DFT results

Compound & Space group & Theory & Result \\
\hline
zinc-blende indium(III) nitride & - & GFN1-xTB (tight binding) & unit cell volume (8 atoms) 139.3 Å³ \\
Rh$_{2}$Co$_{3}$Ta$_{3}$ & Amm2 & r2SCAN meta-GGA & unit cell volume (16 atoms) 221.6 Å³ \\